DFT results

With r2SCAN, we obtain for MoFe2B (#63) a unit cell volume of 171.0 Å³ and a number of atoms in the cell of 16.

With PBE, we obtain for SrCd2As2 (#12) a unit cell volume of 263.9 Å³ and a number of formula units Z of 2.

Calculations on K3GaO3 (#12) with PBEsol yield a conventional cell volume (28 atoms) of 494.2 Å³.

Calculations on TiNbCo4 (#216) with LDA yield a conventional cell volume (24 atoms) of 278.7 Å³.

With r2SCAN, we obtain for BaW2TeO9 (#4) a unit-cell volume (26 atoms) of 367.4 Å³.

With MACE-MPA-0 (machine-learned potential), we obtain for zinc blende gallium antimonide a cell volume (Z = 4) of 238.7 Å³.

With EAM (force field), we obtain for ZrTi4Fe5 (P4/mmm) a conventional cell volume of 143.6 Å³ and a number of formula units Z of 1.

Calculations on Ca2Mg12Pt7 (#174) with r2SCAN yield a cell volume (Z = 1) of 408.0 Å³.